Ba₈IrAg₂Au (No. 10) was studied in r2SCAN, where its calculated E_g^SOC equals 0.00 eV. La₂Pt₃InGa₄ (No. 115) was studied in r2SCAN, where its calculated E_g^SOC equals 0.00 eV. CrAu₆Zn₂ (No. 2) was studied in r2SCAN, where its calculated E_g^SOC equals 0.00 eV. Ba6Au3IBr2 (C2/m) was studied in HSE06, where its calculated E_g^SOC equals 0.27 eV. Within r2SCAN+rVV10, Na₂CuSb₂ (No. 12) is found to have a calculated E_g^SOC of 0.00 eV. Hf₂Cu₂Ga₃ (No. 63) was studied in r2SCAN, where its calculated E_g^SOC equals 0.00 eV. Within r2SCAN, SrGaSn (No. 156) is found to have a calculated E_g^SOC of 0.00 eV. Within HSE06, a substitutionally disordered alloy of Y₀.₁Sc₀.₉VO₄ (No. 88) is found to have a calculated E_g^SOC of 3.99 eV and a calculated band gap bowing parameter of 0.30 eV.